DFT results

| formula | space group | functional | result |
|---|---|---|---|
| fcc Cu | - | HSE06 | conventional cell volume 47.83 Å³; number of atoms in the cell 4; volume per atom 11.96 Å³ |
| tetragonal CsRb<sub>3</sub>S<sub>2</sub> | P-4m2 | Hartree-Fock | conventional cell volume 274.3 Å³; number of formula units Z 1 |
| rhombohedral MoSeTe | R3m | PBE+D3(BJ) | conventional cell volume (hexagonal axes, 9 atoms) 195.8 Å³ |
| CaLa2HfO6 | R-3 | PBEsol | conventional cell volume (hexagonal axes) 433.8 Å³; number of formula units Z 3; volume per atom 14.46 Å³ |
| CdSe | R3m | PET-OMat-S (machine-learned potential) | conventional cell volume (hexagonal axes, 18 atoms) 538.2 Å³ |
| orthorhombic CuLaSrTe<sub>3</sub> | Pnma | r2SCAN+rVV10 | conventional cell volume (Z = 4) 758.2 Å³ |
| monoclinic Co<sub>3</sub>RuSi<sub>8</sub> | C2/m | PET-OMat-S (machine-learned potential) | conventional cell volume 325.7 Å³; number of atoms in the cell 24 |
| BaSrZr2O6 | Pmn21 | rigid-ion Morse (force field) | conventional cell volume 290.4 Å³; number of formula units Z 2 |
| monoclinic Ag<sub>2</sub>GeHgSSe<sub>3</sub> | Cm | PBEsol | conventional cell volume (Z = 2) 399.6 Å³ |
| trigonal BaF<sub>6</sub>MgV | P-31c | r2SCAN+U | conventional cell volume 281.2 Å³; number of atoms in the cell 18 |
| Sc6Mg5Sb | Cmmm | r2SCAN | conventional cell volume 547.0 Å³; number of atoms in the cell 24 |
| orthorhombic F<sub>14</sub>GeSiTl<sub>6</sub> | Cmmm | r2SCAN | conventional cell volume 736.4 Å³; number of formula units Z 2 |
| Hg3PClI2 | Pm | PET-MAD-S 1.6 (machine-learned potential) | conventional cell volume (7 atoms) 225.9 Å³ |
| hexagonal In<sub>3</sub>Ir<sub>2</sub>Y<sub>3</sub> | P-62m | r2SCAN | conventional cell volume 183.1 Å³; number of atoms in the cell 8 |
| hexagonal Al<sub>3</sub>CTa<sub>5</sub> | P6<sub>3</sub>/mcm | PBE | conventional cell volume 281.2 Å³; number of atoms in the cell 18 |
| monoclinic HfO<sub>6</sub>Si<sub>2</sub> | C2 | PBE | conventional cell volume (Z = 2) 291.0 Å³; volume per atom 16.17 Å³ |